At the r2SCAN+D3(BJ)-ATM level, S3 Se3 Ti1 Zr1 in Pm shows a formation energy of -1.22 eV atom⁻¹.

According to DFT (r2SCAN), Ir5 V1 in Cmmm has a bulk modulus B0 of 355 GPa.

According to r2SCAN+rVV10, C11H8BrHgI2N3O in C2/m has a Vzz(O) of -15.5 ×10²¹ V/m², a magnitude of the O quadrupole coupling constant of 9.57 MHz, an O NQR frequency ν_NQR (highest line) of 2.87 MHz, a Vzz(Br) of 73.8 ×10²¹ V/m² and an electric field gradient asymmetry η at the bromine nucleus of 0.03.

At the hybrid DFT (HSE06) level, wollastonite (calcium metasilicate) in P-1 shows a calculated bandgap energy of 6.66 eV.